monoclinic PrLiO2 (space group P2_1/c) was studied in r2SCAN meta-GGA (remark: 4f levels left out), where its energy above the convex hull equals 0.0 meV per atom and its mass density equals 5.87 g/cm3.

tetragonal Ir2Nb2Sr (space group I4/mmm) was studied in r2SCAN meta-GGA, where its plasma frequency ω_p equals 3.63 eV, its Fermi velocity v_F (rms) equals 4.50 ×10⁵ m/s, its bulk resistivity × electron mean free path equals 17.7 ×10⁻¹⁶ Ω m², its minimum plasma frequency equals 2.97 eV, its Drude plasma energy (maximum over directions) equals 3.91 eV and its resistivity × MFP along the best axis equals 15.6 ×10⁻¹⁶ Ω m².

Within r²SCAN+rVV10, triclinic C13H10BrClN2PdS (space group P-1) is found to have a hole mass 3° off [1−1−1] of 2.2 m_0, a hole mass 27° off [111] of 27 m_0 and a hole mass 12° off [01−1] of 49 m_0.

cubic CoK2F6 (space group Fm-3m) was studied in r²SCAN+U, where its bulk modulus B_0 equals 25 GPa.